Q: What does r²SCAN+U give for LiCrF4 (I41md)?
A: The effective density of states at the valence band edge at 300 K is 2.6e+21 cm^-3, the ΔE to next VB (same spin) is 0.00 eV and the energy distance to the opposite-spin VBM is 1.76 eV.

Task: estimate the r²SCAN+U result for orthorhombic RbV(HPO3)2 (Cmc2_1, no. 36).
Answer: effective density of states at the valence band edge at 300 K 1.7e+20 cm^-3, ΔE to next VB (same spin) 0.00 eV and energy distance to the opposite-spin VBM 1.63 eV